Calculated properties

Compound & Space group & System & Functional & Remark & Result \\
\hline
Zr$_{2}$Fe$_{17}$ & P6$_{3}$/mmc & - & DFT (r2SCAN) & - & total magnetic moment per atom 2.2 μB/atom \\
NbCoGe & F$\bar{4}$3m & - & DFT (r2SCAN) & signs depend on the cell's orientation & d$_{14}$ -5.0 pC/N \\
Bi$_{4}$P$_{2}$S$_{3}$ & P$\bar{3}$m1 & - & rVV10 & - & elastic tensor component C$_{33}$ 54.99 GPa; elastic tensor component C$_{44}$ 29.23 GPa; ν (Hill average) 0.237 \\
LiAg$_{2}$SbS$_{4}$ & I$\bar{4}$ & uniaxially strained by -0.5% along [110] & DFT-PBEsol & - & mean atomic volume 22 Å3/atom \\